When glassy Ge24Te40Se36 is calculated with r2SCAN+rVV10 (remark: a learned potential made the glass), the density is 4.86 g/cm3.
When CIPS (CuInP2S6) in Cc is calculated with r2SCAN, the density is 3.26 g/cm3, the formation energy ΔEcp relative to the most competing phases is 0 meV/atom and the E_coh is 3.51 eV per atom.
We ran r2SCAN on Cr2InB2 in Cmmm, no. 65 and found that its density is 7.462 g/cm3, its average nearest-neighbor distance is 2.088 Å, its length of lattice vector a is 2.923 Å, its length of lattice vector b is 12.46 Å, its unit-cell edge length c is 2.939 Å and its average nearest-neighbor distance at the 6-coordinate Cr site is 2.162 Å.
We ran r2SCAN+rVV10 on glassy 88HfO2–12TiO2 (mol%) (remark: a learned potential made the glass) and found that its density is 8.941 g/cm3, its Young's modulus is 152.602 GPa, its average cation coordination is 6.374, its average bond length is 2.092 Å and its formation energy per atom (E_form) is -3.685 eV per atom.
When melt-quenched amorphous Co80Hf20 is calculated with r2SCAN (remark: a learned potential made the glass), the density is 10.741 g/cm3 and the formation energy per atom (E_form) is -0.058 eV per atom.
When Sr2SnGe3(PO4)6 in Cm, no. 8 is calculated with r2SCANh, the density is 4.09 g/cm3 and the formation energy ΔEcp relative to the most competing phases is 13 meV/atom.
We ran r2SCAN+rVV10 on In3AsTe2 in P-3m1 and found that its density is 6.92 g/cm3, its formation energy ΔEcp relative to the most competing phases is 68 meV/atom, its E_coh is 3.01 eV per atom and its DOS at EF is 0.26 per eV per atom.
When GaF3 in Cmcm, no. 63 is calculated with r2SCAN, the density is 3.90 g/cm3, the formation energy ΔEcp relative to the most competing phases is 10 meV/atom and the E_coh is 4.26 eV per atom. Measurements on GaF3 (R-3c) find a cohesive energy of 4.35 eV per atom (heats of formation). Measurements on GaF3 (rhombohedral, R-3c) find a density of 4.47 g/cm³.
We ran r2SCAN+rVV10 on glassy 71SnO2–29ZrO2 (mol%) (remark: a learned potential made the glass) and found that its density is 6.19 g/cm3.
We ran r2SCAN on Rh7Au5Be10 in Amm2 and found that its density is 11.54 g/cm3, its formation energy ΔEcp relative to the most competing phases is 40 meV/atom, its E_coh is 4.72 eV per atom and its DOS at EF is 0.27 per eV per atom.
We ran r2SCAN on AuAl36B11N48 in P1, no. 1 and found that its density is 3.50 g/cm3, its formation energy ΔEcp relative to the most competing phases is 252 meV/atom and its E_coh is 5.77 eV per atom.
We ran r2SCAN on Ta2InC in R3m, no. 160 and found that its density is 13.13 g/cm3, its average nearest-neighbor distance is 2.390 Å, its length of lattice vector a is 3.128 Å, its unit-cell edge length c is 21.88 Å and its average nearest-neighbor distance at the 3-coordinate Ta site is 2.184 Å.
When Ti2Ta2N3 in I4/mmm, no. 139 is calculated with r2SCAN, the density is 10.56 g/cm3, the average nearest-neighbor distance is 2.122 Å, the length of lattice vector a is 4.300 Å, the unit-cell edge length c is 8.503 Å and the average nearest-neighbor distance at the 4-coordinate Ta site is 2.138 Å.
When YInAl2O6 in Cm is calculated with r2SCAN, the density is 5.204 g/cm3, the average nearest-neighbor distance is 1.941 Å, the length of lattice vector a is 11.23 Å, the length of lattice vector b is 3.092 Å, the unit-cell edge length c is 6.692 Å and the conventional unit cell angle β is 103.8 degrees.
When Rh16W7SbO48 in Fmmm, no. 69 (non-spin-polarized) is calculated with r2SCAN, the density is 8.17 g/cm3, the E_coh is 5.38 eV per atom and the DOS at EF is 0.23 per eV per atom.
We ran optB86b-vdW on TaSe2 in R-3m, no. 166 and found that its density is 8.42 g/cm3, its formation energy ΔEcp relative to the most competing phases is 27 meV/atom and its DOS at EF is 0.56 per eV per atom. Experiment gives it a density of 8.593 g/cm³ (CdCl2 type, powder, X-ray density).
When NaPaO3 in Pm-3m is calculated with r2SCAN+rVV10, the density is 6.22 g/cm3, the formation energy ΔEcp relative to the most competing phases is 123 meV/atom and the E_coh is 6.54 eV per atom.
When glassy 37.3In2O3–41.8SnO2–11.9Al2O3–9ZnO (mol%) is calculated with r2SCAN+rVV10 (remark: a learned potential made the glass), the density is 6.21 g/cm3.
We ran r2SCAN+rVV10 on amorphous Si59Al25Ti16 oxide (remark: a learned potential made the glass) and found that its density is 2.641 g/cm3, its Young's modulus is 82.308 GPa, its average cation coordination is 4.195, its average bond length is 1.704 Å and its formation energy per atom (E_form) is -3.046 eV per atom.
When gamma-Ti3O5 in C2/c, no. 15 is calculated with r2SCAN, the density is 4.35 g/cm3, the formation energy ΔEcp relative to the most competing phases is 7 meV/atom and the DOS at EF is 0.47 per eV per atom. Measurements on Ti3O5 (C2/c) find a density of 4.35 g/cm³ (γ, monoclinic, X-ray density).
When amorphous Zn77Ge13W10 oxide is calculated with r2SCAN+rVV10 (remark: a learned potential made the glass), the density is 5.73 g/cm3.
We ran r2SCAN+rVV10 on CaSn4Te5 in R-3m, no. 166 and found that its density is 5.98 g/cm3, its formation energy ΔEcp relative to the most competing phases is 27 meV/atom and its E_coh is 3.45 eV per atom.
When AgCuHgSiS4 in Pc, no. 7 is calculated with r2SCAN+rVV10, the density is 5.37 g/cm3, the formation energy ΔEcp relative to the most competing phases is 2 meV/atom and the E_coh is 3.60 eV per atom.
When Zr2Ti3N6 in C2/m, no. 12 is calculated with r2SCAN, the density is 5.55 g/cm3, the E_coh is 6.71 eV per atom and the DOS at EF is 0.212 per eV per atom.
When LiCa3RuO6 in R-3c, no. 167 is calculated with r2SCAN, the density is 4.11 g/cm3, the formation energy ΔEcp relative to the most competing phases is -31 meV/atom and the E_coh is 5.35 eV per atom.
When RhBe in Pm-3m, no. 221 is calculated with PBEsol, the density is 8.91 g/cm3, the formation energy ΔEcp relative to the most competing phases is -62 meV/atom and the DOS at EF is 0.68 per eV per atom. In experiments on it, the density is 9.036 g/cm³ (X-ray density).
When MnCd2In4Sn2 in C2/m is calculated with r2SCAN, the density is 7.07 g/cm3 and the E_coh is 2.32 eV per atom.
We ran r2SCAN+rVV10 on TaTe5 in Cmcm and found that its density is 7.16 g/cm3, its formation energy ΔEcp relative to the most competing phases is 66 meV/atom, its E_coh is 3.62 eV per atom and its DOS at EF is 0.48 per eV per atom.
We ran r2SCAN+U on brownmillerite Ca2Co2O5 in Pbcm, no. 57 and found that its density is 4.32 g/cm3, its formation energy ΔEcp relative to the most competing phases is 70 meV/atom and its DOS at EF is 0.09 per eV per atom.
We ran r2SCAN+rVV10 on amorphous Al51Ca49 oxide (remark: a learned potential made the glass) and found that its density is 2.93 g/cm3.
When LiSm2FeO6 in P21/c, no. 14 is calculated with r2SCAN+U, the density is 6.97 g/cm3 and the formation energy ΔEcp relative to the most competing phases is -8 meV/atom.
When Sc6SbS4 in Cmcm is calculated with r2SCAN, the density is 4.05 g/cm3.